First-principles data

Formula; Space group; Theory; Remark; Relative energy vs. Cmmm ordering [meV per atom]
CaSnBi₂O₈; Imm2; TPSS; doubtful: it includes the strain energy of another functional's geometry; 40.18